Calculated properties

compound  symmetry  case  theory  result
ZrVSe4(001) slab  P21, monoclinic  13.1 Å slab  r2SCAN  electronic density of states near the Fermi level (within about 0.2 eV) 0.238 states/eV per atom; near-E_F spin polarization 69.47 %; largest on-site spin moment 1.449 μ_B
CaZn4Se4Te  Imm2  -  r2SCAN  V/N 26.1 Å³/atom
Rb4CaCl6  R-3c, rhombohedral  -  HSE06  calculated electronic band gap 6.45 eV
Sr7LaO8  Fm-3m  -  r2SCAN+rVV10  crystallographic density D_x 5.40 g/cm3; E_compound − E_competing phases 30 meV per atom; crystal binding energy relative to isolated atoms 5.57 eV atom⁻¹; total DOS at the Fermi energy 0.16 per eV per atom
Sm4Re3Al5  C2221  -  r2SCAN  crystallographic density D_x 8.97 g/cm3; E_compound − E_competing phases 26 meV per atom; total DOS at the Fermi energy 0.60 per eV per atom
Mn3Te2Se4  P3m1, trigonal  -  HSE06  calculated electronic band gap 0.00 eV
Ca2Pt3GaSi4  P-4m2, tetragonal  -  r2SCAN  Im ε_inter at ħω = 3 eV 9.3; Im ε_inter at ħω = 5 eV 7.8
Ba3VSe5  I4/mcm, tetragonal  -  MACE-MPA-0+D3(BJ) (machine-learned potential)  V/N 29.1 Å³/atom